Nb2HfN [P4/nmm], (100) facet, 8.1 Å film
functional: mBEEF
calculated band-gap energy: 0.00 eV

VNbO5 [P4/nmm]
functional: r2SCAN
calculated band-gap energy: 2.10 eV